DFT results

rhombohedral KPrTe2 (0001) covered by tetragonal iron platinum (101)
functional: r²SCAN+rVV10
remark: this method failed a lab check: work of separation
work of separation W_sep: 0.423 J/m^2